Computed values

| crystal | space group | case | theory | remark | result | expt. |
|---|---|---|---|---|---|---|
| Pb/6H-SiC(0001) interface | - | - | r2SCAN | - | interface energy 1.95 J/m² | - |
| SrAgAs | P63/mmc | (10-12) surface, ending in AgAs over 2 Sr | r2SCAN | - | tensile surface stress averaged over directions 0.0 N/m | - |
| MnCaGe₂O₇ | No. 5 | - | HSE06 | - | calculated band gap 2.70 eV | - |
| BaCuTaSe4 | P21/m | - | r2SCAN+rVV10 | - | energy above hull 77 meV/atom; cohesive energy 4.78 eV/atom; density 6.03 g/cm³; formation energy with spin-orbit coupling -1.133 eV/atom | - |
| PbCuAsS3 | Pmn21 | - | r2SCAN | - | energy of formation -0.40 eV/atom | - |
| SiPF₇ | No. 31 | - | HSE06 | - | calculated least direct gap 7.83 eV | - |
| intermetallic LaAuGa₂Al | No. 44 | - | r2SCAN | - | shear modulus 48.4 GPa; Young's modulus 123 GPa; Poisson ratio 0.27; density 8.13 g/cm³; hydrostatic bulk modulus 90.9 GPa; universal anisotropy index 0.23 | - |
| K₂SnB₂O₆ | No. 166 | - | r2SCAN | - | electron mass (in the ab plane) 0.42 m_e; electron mass (along c) 0.65 m_e | - |
| Ga₂SrSi₂O₈ | No. 14 | gallium on the silicon site, site 4e at 0.06 0.08 0.74 | r2SCAN with HSE06 band edges | further charges may be stable | zero phonon line (electron capture at charge 0) 3.84 eV; relaxation energy (electron capture at charge 0) 1.35 eV; mean phonon energy (electron capture at charge 0) 56 meV; lower bound on the Huang Rhys factor (electron capture at charge 0) 23.9; classical barrier to nonradiative capture (electron capture at charge 0) 1.15 eV; emission peak if radiative (electron capture at charge 0) 2.49 eV | - |
| Mg2CdZnS4 | Pmn21 | temperature: 600, bands: hse06, doping: 21 | Boltzmann transport at a constant relaxation time (r2SCAN's bands fitted to HSE06's, with spin-orbit coupling) | - | peak power factor with electrons at 600 K for 10 fs 5.5 μW/(cm K²); peak power factor with electrons at 600 K for 10 fs along the best axis 5.9 μW/(cm K²); ratio of the best axis's peak power factor with electrons at 600 K to the worst axis's at that doping 1.2; Seebeck coefficient with 10²¹ holes per cm³ at 600 K from the bands alone 147.4 μV/K; conductivity mass with 10²¹ holes per cm³ at 600 K 1.83 mₑ; complexity factor with 10²¹ holes per cm³ at 600 K 2.1 | - |
| InSe(0001) [P6̄m2] deposited on hexagonal InGaO₃(0001) | - | - | r2SCAN+rVV10 | - | work of separation 0.248 J/m²; shortest distance across 3.19 Å; interface dipole -0.322 eV | - |
| Ti6NiGe2 | P-62m | - | r2SCAN | - | states at the Fermi level 0.59 per eV per atom | - |
| TaMnCo | Imma | - | r2SCAN+SOC | - | spin magnetisation 0.93 T | - |
| LaY0.875In0.125O3 | Pnma | random alloy | r2SCAN | - | mean nearest neighbour distances (Y–O) 2.26 Å; mean nearest neighbour distances (In–O) 2.20 Å | - |
| zinc beryllium chromium sulfide (ZnBeCr₄S₈) | No. 216 | - | r2SCAN | - | mean Bader charge (Zn) 0.98 e; mean Bader charge (Be) 1.68 e; mean Bader charge (Cr) 1.42 e; mean Bader charge (S) -1.04 e | - |
| Ga₂CuAsTe₂ | No. 119 | copper on the gallium site, in the growth that favours it most | r2SCAN+rVV10 with HSE06 band edges | further charges may be stable | formation energy with Fermi level at valence band top (charge 0) 0.68 eV; formation energy with Fermi level at valence band top (charge -1) 0.75 eV; formation energy with Fermi level at valence band top (charge -2) 1.09 eV | - |
| silver copper manganese oxide (Ag₂CuMnO₄) | No. 10 | - | r2SCAN+U | - | net moment 0.00 μB/atom | - |
| cesium manganese vanadium bromide (Cs₂MnVBr₆) | No. 225 | - | r2SCAN+U+rVV10 | - | calculated band gap 2.15 eV | - |
| In2GeSe4 | C2/m | electrons | HSE06+SOC | - | Seebeck coefficient at 300 K (doping 1e+18 per cm³) -437 μV/K; Seebeck coefficient at 300 K (doping 1e+19 per cm³) -250 μV/K; Seebeck coefficient at 300 K (doping 1e+20 per cm³) -106 μV/K; Seebeck coefficient at 300 K (doping 1e+21 per cm³) -28 μV/K | - |
| Na₂HoWO₈P | No. 73 | - | r2SCAN | - | field gradient Vzz (Na) -1.63 ×10²¹ V/m²; field gradient's asymmetry (Na) 0.44; quadrupole coupling size (Na) 4.09 MHz; highest NQR line (Na) 2.11 MHz; field gradient Vzz (W) -11.1 ×10²¹ V/m²; field gradient's asymmetry (W) 0.77 | - |
| Ta2VB6 | P6/mmm | - | r2SCAN | - | net moment 0.14 μB/atom | - |
| intermetallic Li₆AuCd₅ | No. 71 | - | r2SCAN | - | states at the Fermi level 0.29 per eV per atom | - |
| HfGeO₄ | No. 141 | - | PBEsol | - | density 7.520 g/cm³; mean distance to the nearest neighbour 1.811 Å; lattice constant a 6.672 Å; lattice constant c 6.252 Å; mean distance from the Hf site to its 8 nearest neighbours 2.194 Å | - |
| Mo2N | I41/amd | - | PBE | - | bulk modulus 292 GPa | Mo2N (phase not stated): bulk modulus 301 GPa |
| Sc4Ir3Ga | P4/mmm | - | r2SCAN | - | net moment 0.02 μB/atom | - |
| Rb2SnBr4 | Cmmm | - | HSE06 | - | calculated least direct gap 3.71 eV; calculated band gap with spin-orbit coupling 3.30 eV; calculated least direct gap with spin-orbit coupling 3.64 eV | - |
| Ba₅Ru₂O₁₁ | No. 15 | - | r2SCAN | - | bulk modulus 92 GPa | - |
| Mn4FePtNi4 | P4mm | +0.8% biaxial strain in the (001) plane | AM05 | - | density of states within about 0.2 eV of the Fermi level 0.859 states/eV per atom; spin polarisation near the Fermi level -18.64 %; largest spin moment on one atom 3.428 μB | - |
| intermetallic V₂CuAl | No. 123 | - | r2SCAN | - | nearest neighbours (Cu–Al) 2.55 Å; nearest neighbours (V–V) 2.55 Å | - |
| CuAuSb₂O₂Se₂ | No. 115 | - | r2SCAN | - | density 8.381 g/cm³; mean distance to the nearest neighbour 2.473 Å; lattice constant a 3.814 Å; lattice constant c 9.450 Å; mean distance from the Sb site to its 4 nearest neighbours 2.263 Å | - |
| calcium gallium selenide (CaGa₆Se₁₀) | No. 5 | - | r2SCAN+rVV10 shifted to the HSE06 gap | - | calculated onset above band gap 0.27 eV; onset of direct absorption at 10 per μm 3.60 eV; direct absorption at 589 nm 0.00 per μm; efficiency of an ideal solar cell 0.5 μm thick by direct absorption 9.6 % | - |
| BeGaAlGeN4 | I-4 | - | r2SCAN | - | electronic permittivity by r2SCAN 4.86 | - |